First-principles data

Si2C3 in C2/m was studied in GGA-PBEsol, where its unit cell volume (Z = 4) equals 196.9 Å³. TiNbSi4 in C2/m was studied in r2SCAN+D3(BJ), where its unit cell volume equals 342.4 Å³, its number of formula units Z equals 4 and its volume per atom equals 14.27 Å³. HfTi3CN3 in Pm-3m was studied in BEEF-vdW, where its conventional cell volume equals 82.89 Å³ and its number of formula units Z equals 1. Within r2SCAN+rVV10, C14H14AgN5O2 in P2/c is found to have a unit cell volume of 702.0 Å³ and a number of formula units Z of 2. Within GGA-PBEsol, Ag12NiIn3 in P4/mmm is found to have a conventional cell volume (Z = 1) of 272.6 Å³ and a volume per atom of 17.04 Å³. La2SiBr2 in P-3m1 was studied in vdW-DF-C09, where its unit cell volume (5 atoms) equals 158.2 Å³ and its volume per atom equals 31.64 Å³. Within HSE, NaAgO2 in C2/m is found to have a cell volume V of 105.5 Å³ and a number of formula units Z of 2. HfNbRuN3 in P312 was studied in PET-OMat-S (machine-learned potential), where its unit-cell volume (12 atoms) equals 132.3 Å³.